CrF3 (chromium trifluoride) in R-3c was studied in r2SCAN+D3 (remark: D3 may have made this false; in its own antiferromagnetic order), where its net magnetic moment equals 0.00 μB/formula unit. K2PtTe2 in Immm was studied in DFT-PBE, where its total magnetic moment equals 0.00 μB/formula unit. Within DFT-PBEsol, schreibersite (Fe2NiP) is found to have a net magnetic moment per formula unit of 3.50 μB. Within DFT-r2SCAN, CrHf3N5 in P21/m is found to have a net moment per formula unit of 0.00 μB.